{"compound": "Rh2AgB", "space_group": "R3m", "method": "r2SCAN", "imaginary part of the dielectric constant due to interband transitions at 3 eV": 9.3, "imaginary part of the dielectric constant due to interband transitions at 5 eV": 7.3}
{"compound": "Mn1 Si2 Ti2", "space_group": "#127", "method": "r2SCAN", "imaginary part of the dielectric constant due to interband transitions at 0.5 eV": 44, "imaginary part of the dielectric constant due to interband transitions at 0.75 eV": 35, "imaginary part of the dielectric constant due to interband transitions at 1 eV": 33, "imaginary part of the dielectric constant due to interband transitions at 1.25 eV": 31, "imaginary part of the dielectric constant due to interband transitions at 1.5 eV": 26, "imaginary part of the dielectric constant due to interband transitions at 2 eV": 18}
{"compound": "Pd8Zn2In", "space_group": "C2/m", "method": "r2SCAN", "imaginary part of the dielectric constant due to interband transitions at 0.5 eV": 58, "imaginary part of the dielectric constant due to interband transitions at 0.75 eV": 47, "imaginary part of the dielectric constant due to interband transitions at 1 eV": 45, "imaginary part of the dielectric constant due to interband transitions at 1.25 eV": 33, "imaginary part of the dielectric constant due to interband transitions at 1.5 eV": 27, "imaginary part of the dielectric constant due to interband transitions at 2 eV": 18}
{"compound": "Ca4AuSn3", "space_group": "Pmm2", "method": "r2SCAN", "imaginary part of the dielectric constant due to interband transitions at 0.5 eV": 24, "imaginary part of the dielectric constant due to interband transitions at 0.75 eV": 14, "imaginary part of the dielectric constant due to interband transitions at 1 eV": 20, "imaginary part of the dielectric constant due to interband transitions at 1.25 eV": 13, "imaginary part of the dielectric constant due to interband transitions at 1.5 eV": 14, "imaginary part of the dielectric constant due to interband transitions at 2 eV": 13}